CH3O7PrS (P43) | r2SCAN+rVV10 | number of 3p electrons per sulfur atom in filled states 1.2 | band center ε_3p − E_VBM of occupied S states -6.05 eV | number of 2p electrons per oxygen atom in filled states 4.8 | band center ε_2p − E_VBM of occupied O states -2.93 eV